Simulation summary

orthorhombic potassium permanganate (KMnO4) (Pnma, No. 62), positive charge carriers (holes) | HSE06 with spin–orbit coupling (remark: The holes are so heavy that they may hop rather than move in bands, which the calculation assumes) | Seebeck coefficient at 900 K (doping 1e+18 per cm³) 858 μV/K | Seebeck coefficient at 900 K (doping 1e+19 per cm³) 660 μV/K | Seebeck coefficient at 900 K (doping 1e+20 per cm³) 462 μV/K | Seebeck coefficient at 900 K (doping 1e+21 per cm³) 265 μV/K
Zn3Al2Te6 (R3), electrons | HSE06 with spin–orbit coupling | Seebeck coefficient at 900 K (doping 1e+18 per cm³) -748 μV/K | Seebeck coefficient at 900 K (doping 1e+19 per cm³) -549 μV/K | Seebeck coefficient at 900 K (doping 1e+20 per cm³) -351 μV/K | Seebeck coefficient at 900 K (doping 1e+21 per cm³) -156 μV/K